Computed values

| Crystal | Symmetry | Functional | Result |
|---|---|---|---|
| orthorhombic Ba2 O3 Sr1 | Immm, No. 71 | r²SCAN | per-atom electron population of the occupied Ba(5p) states 5.9; occupied Ba 5p band centre relative to the VBM -11.00 eV; per-atom electron population of the occupied O(2p) states 5.4; occupied O 2p band centre relative to the VBM -1.00 eV |
| monoclinic antimony arsenide | C2/m, No. 12 | r²SCAN+rVV10 | per-atom electron population of the occupied Sb(5s) states 1.8; occupied Sb 5s band centre relative to EF -9.13 eV; per-atom electron population of the occupied Sb(5p) states 3.0; occupied Sb 5p band centre relative to EF -3.34 eV; per-atom electron population of the occupied As(4s) states 1.8; occupied As 4s band centre relative to EF -11.00 eV |
| monoclinic ferrous pyrophosphate | C2/m, No. 12 | r²SCAN+U | per-atom electron population of the occupied Fe(3d) states 6.2; occupied Fe 3d band centre relative to the VBM -3.31 eV; per-atom electron population of the occupied P(3p) states 0.9; occupied P 3p band centre relative to the VBM -6.69 eV; per-atom electron population of the occupied O(2p) states 5.0; occupied O 2p band centre relative to the VBM -4.59 eV |
| tetragonal La2 Pd9 Sc1 | P4/mmm, No. 123 | r²SCAN | per-atom electron population of the occupied La(5d) states 2.2; occupied La 5d band centre relative to EF -2.97 eV; per-atom electron population of the occupied La(4f) states 0.3; occupied La 4f band centre relative to EF -2.46 eV; per-atom electron population of the occupied Sc(3d) states 1.6; occupied Sc 3d band centre relative to EF -2.62 eV |
| hexagonal Al2 Hf1 Pd4 Ti1 | P-6m2, No. 187 | r²SCAN | per-atom electron population of the occupied Hf(5d) states 2.7; occupied Hf 5d band centre relative to EF -2.61 eV; per-atom electron population of the occupied Ti(3d) states 2.7; occupied Ti 3d band centre relative to EF -1.75 eV; per-atom electron population of the occupied Pd(4d) states 9.2; occupied Pd 4d band centre relative to EF -3.86 eV |
| monoclinic CaB5O8(OH)·H2O | P21/c, No. 14 | r²SCAN+rVV10 | per-atom electron population of the occupied H(1s) states 0.4; occupied H 1s band centre relative to the VBM -6.56 eV; per-atom electron population of the occupied B(2p) states 1.1; occupied B 2p band centre relative to the VBM -5.10 eV; per-atom electron population of the occupied O(2p) states 4.9; occupied O 2p band centre relative to the VBM -3.20 eV |
| C10H20N2NiS4 | P21/c | r²SCAN+rVV10 | per-atom electron population of the occupied N(2p) states 2.6; occupied N 2p band centre relative to the VBM -5.74 eV; per-atom electron population of the occupied H(1s) states 0.6; occupied H 1s band centre relative to the VBM -5.77 eV; per-atom electron population of the occupied Ni(3d) states 8.8; occupied Ni 3d band centre relative to the VBM -1.06 eV |
| CaLaY2Bi4 | P2/m | r²SCAN+rVV10 | per-atom electron population of the occupied Bi(6p) states 4.0; occupied Bi 6p band centre relative to EF -1.43 eV |
| triclinic Co3 F4 O2 | P-1, No. 2 | r²SCAN+U | per-atom electron population of the occupied Co(3d) states 6.9; occupied Co 3d band centre relative to EF -4.30 eV; per-atom electron population of the occupied O(2p) states 5.0; occupied O 2p band centre relative to EF -3.31 eV; per-atom electron population of the occupied F(2p) states 5.7; occupied F 2p band centre relative to EF -4.91 eV |
| monoclinic Ag2 Mn1 O4 Zn1 | P2/m, No. 10 | r²SCAN+U | per-atom electron population of the occupied Ag(4d) states 9.7; occupied Ag 4d band centre relative to the VBM -3.66 eV; per-atom electron population of the occupied Zn(3d) states 9.9; occupied Zn 3d band centre relative to the VBM -4.84 eV; per-atom electron population of the occupied Mn(3d) states 4.8; occupied Mn 3d band centre relative to the VBM -4.82 eV |
| tetragonal Co2 Mo1 Zn1 | P4/mmm, No. 123 | r²SCAN | per-atom electron population of the occupied Mo(4d) states 5.4; occupied Mo 4d band centre relative to EF -2.85 eV; per-atom electron population of the occupied Co(3d) states 7.8; occupied Co 3d band centre relative to EF -2.38 eV; per-atom electron population of the occupied Zn(3d) states 10; occupied Zn 3d band centre relative to EF -7.25 eV |
| tetragonal Ge1 N1 Pd1 Sr1 | P4/nmm, No. 129 | r²SCAN | per-atom electron population of the occupied Pd(4d) states 9.3; occupied Pd 4d band centre relative to EF -3.71 eV; per-atom electron population of the occupied Ge(4s) states 1.4; occupied Ge 4s band centre relative to EF -8.99 eV; per-atom electron population of the occupied Ge(4p) states 2.4; occupied Ge 4p band centre relative to EF -3.88 eV |